When ZnCuAl (Ama2) (lattice fixed to that of AuCuAl) is calculated with GGA-PBEsol, the electron-phonon coupling constant λ is 0.330 and the electrons' mean free path at 300 K is 12.68 nm.